Simulation summary

We ran r²SCAN on the (0 0 1) surface of gadolinium bismuth oxide (GdBiO$_4$) in P2$_1$/c (outermost layer O, subsurface GdO) and found that its γ$_{surf}$ is 1.2 J/m².
We ran r²SCAN on intermetallic Ca$_2$Ag$_4$ZnAl$_3$ in P$\bar{4}$m2 and found that its volume-normalized absorption cross section of a small nanosphere in water (400–700 nm) is 32 μm²/μm³ and its volume-normalized absorption cross section of a small nanosphere in water (700–1350 nm) is 3.1 μm²/μm³.
When intermetallic Nb$_2$RuPt$_6$ in C2/m is calculated with r²SCAN, the interband part of Im ε(ω) at a photon energy of 0.5 eV is 95, the interband part of Im ε(ω) at a photon energy of 0.75 eV is 66, the interband part of Im ε(ω) at a photon energy of 1 eV is 55, the interband part of Im ε(ω) at a photon energy of 1.25 eV is 49, the interband part of Im ε(ω) at a photon energy of 1.5 eV is 46 and the interband part of Im ε(ω) at a photon energy of 2 eV is 31.
When lithium europium lutetium sulfide (LiEuLuS$_3$) in C2/m is calculated with r²SCAN, the largest local spin moment inside an integration sphere is 6.78 Bohr magnetons.
When P-6m2 InSe(0001) on Fm-3m K2SiF6(111) is calculated with r²SCAN+rVV10, the work of separation (WoS) is 0.17 J/m², the shortest nearest-neighbor distance across the interface is 3.32 Å and the interface dipole (ID) is 0.23 eV.
We ran HSE on ZnCu$_2$SiTe$_2$S$_2$ in C2 and found that its theoretical band gap E$_g$ is 1.8 eV.
When double perovskite Ba2NiMoO6 in Fm-3m is calculated with r²SCAN+U, the E(VB) − E(VB−1) in the spin channel of the valence-band maximum is 0.00 eV.
When non-crystalline SnZnGaO$_x$ (Sn:Zn:Ga = 38:33:29) is calculated with r²SCAN+rVV10 (remark: a learned potential made the glass), the volumetric mass density is 6.042 g/cc, the E-modulus is 123.029 GPa, the mean cationic coordination number ⟨CN⟩ is 5.092, the mean bond length is 2.006 Å and the formation energy per atom is -1.784 eV/atom.
We ran r²SCAN on SrSb$_2$B$_4$O$_{12}$ in C2/c and found that its C44 is 53.7 GPa, its C55 is 54.5 GPa, its C66 is 58.7 GPa, its C15 is 35.8 GPa, its C25 is -11.5 GPa and its C35 is -22.2 GPa.
We ran r²SCAN with spin–orbit coupling on p-type conduction in LaH$_6$P$_3$O$_6$ in P$\bar{1}$ and found that its maximum power factor per unit relaxation time (PF/τ) at 300 K is 5.8 ×10¹⁰ W/(m K² s), its maximum power factor per unit relaxation time (PF/τ) at 600 K is 7.5 ×10¹⁰ W/(m K² s) and its maximum power factor per unit relaxation time (PF/τ) at 900 K is 7.3 ×10¹⁰ W/(m K² s).
We ran r²SCAN+rVV10 on RbHPo in Amm2 and found that its volume-normalized absorption cross section of a small nanosphere in water (400–700 nm) is 33 μm²/μm³ and its volume-normalized absorption cross section of a small nanosphere in water (700–1350 nm) is 0.29 μm²/μm³.
When non-crystalline Ge–Sb–Se (15 at.% Ge, 54 at.% Sb and 31 at.% Se) is calculated with r²SCAN+rVV10 (remark: a learned potential made the glass; its conductivities tend to be high), the amorphous limit of thermal conductivity (Cahill–Pohl) at 300 K is 0.31 W m-1 K-1, the Cahill-Pohl minimum thermal conductivity at high temperature is 0.32 W m-1 K-1, the v$_L$ is 2.61 km/s and the shear-wave velocity V$_S$ is 1.45 km/s.